Simulation summary

C₁₆H₁₂ClFO₂S (space group #2) was studied in r2SCAN+rVV10, where its hole effective mass at 27° from the a axis equals 5.2 m0, its hole effective mass at 17° from the normal to the ab plane equals 9.8 m0 and its effective hole mass along a direction 8 degrees from the crystallographic b axis equals 15 m0.
Within DFT (r2SCAN), SrSnO3 (space group Imma) is found to have a hole effective mass along [100] of 1.3 m0, an effective mass of holes in the c direction of 1.7 m0 and an effective mass of holes in the b direction of 3.2 m0.